Calculations on cubic PtAl(100) covered by cubic HfN(100) with r2SCAN+rVV10 yield an ideal work of separation (W_sep) of 2.69 J m⁻², a shortest nearest-neighbour distance across the interface of 2.63 Å and a work function of HfN minus that of PtAl of -2.20 eV.
Calculations on monoclinic Gd3BiO3(100) covered by cubic NaCl(100) with r2SCAN+rVV10 yield an ideal work of separation (W_sep) of 0.457 J m⁻², a shortest nearest-neighbour distance across the interface of 2.33 Å and an interface dipole of -1.07 eV.
With r2SCAN+rVV10, we obtain for cubic PtAs2(100) covered by tetragonal BaHCl(001) an ideal work of separation (W_sep) of 0.456 J m⁻², a shortest nearest-neighbour distance across the interface of 3.10 Å and an interface dipole of -0.318 eV.
Calculations on Pm-3m TaIr3(111) on Pbcm PbO(100) with r2SCAN+rVV10 (remark: this method failed a lab check: work of separation) yield an ideal work of separation (W_sep) of 1.26 J m⁻².
With r2SCAN+rVV10, we obtain for tetragonal BiOCl(001) covered by tetragonal Ba2PbO4(001) an ideal work of separation (W_sep) of 0.285 J m⁻², a shortest nearest-neighbour distance across the interface of 3.13 Å and an interface dipole of -0.645 eV.
With r2SCAN+rVV10, we obtain for cubic LaP(100) covered by cubic MgO(100) an ideal work of separation (W_sep) of 0.588 J m⁻², a shortest nearest-neighbour distance across the interface of 2.83 Å and an interface dipole of -0.684 eV.
With r2SCAN+rVV10, we obtain for cubic ScAl3(111) covered by rhombohedral Sb(0001) an ideal work of separation (W_sep) of 0.89 J m⁻², a shortest nearest-neighbour distance across the interface of 2.78 Å and a work function of Sb minus that of ScAl3 of -0.02 eV.
Calculations on cubic Y2O3(110) covered by hexagonal ScB2(10-11) with r2SCAN+rVV10 (remark: this method failed a lab check: work of separation) yield an ideal work of separation (W_sep) of 1.56 J m⁻².
With r2SCAN+rVV10, we obtain for cubic BaTe(100) covered by cubic Au(111) (remark: this method failed a lab check: work of separation) an ideal work of separation (W_sep) of 0.974 J m⁻².
Calculations on P4/nmm BiOBr(001) on P21/c NdS2(100) with r2SCAN+rVV10 yield an ideal work of separation (W_sep) of 0.640 J m⁻², a shortest nearest-neighbour distance across the interface of 3.13 Å and an interface dipole of -0.266 eV.
With r2SCAN+rVV10, we obtain for monoclinic MgV2O6(201) covered by cubic NbN(100) (remark: this method failed a lab check: work of separation) an ideal work of separation (W_sep) of 1.32 J m⁻².
Calculations on monoclinic SnNb2O6(100) covered by orthorhombic FeSe2(001) with r2SCAN+rVV10 yield an ideal work of separation (W_sep) of 0.81 J m⁻², a shortest nearest-neighbour distance across the interface of 2.58 Å and an interface dipole of 0.85 eV.